First-principles data

SrYAgSn in F-43m was studied in r²SCAN, where its mean Bader basin volume (Sr) equals 19.2 Å³, its mean Bader basin volume (Y) equals 19.3 Å³, its mean Bader basin volume (Ag) equals 31.7 Å³ and its mean Bader basin volume (Sn) equals 41.3 Å³.

K₄Zn₂SnGe in Amm2 was studied in r²SCAN, where its mean Bader basin volume (K) equals 25.4 Å³, its mean Bader basin volume (Zn) equals 31.5 Å³, its mean Bader basin volume (Sn) equals 55.4 Å³ and its mean Bader basin volume (Ge) equals 46.2 Å³.

Within r²SCAN, Ba₆Mg₇F₂₆ in Immm is found to have a mean Bader basin volume (Ba) of 22.8 Å³, a mean Bader basin volume (Mg) of 4.4 Å³ and a mean Bader basin volume (F) of 14.0 Å³.

Within r²SCAN, CoRhTe₆ in R-3 is found to have a mean Bader basin volume (Co) of 12.4 Å³, a mean Bader basin volume (Rh) of 17.9 Å³ and a mean Bader basin volume (Te) of 27.2 Å³.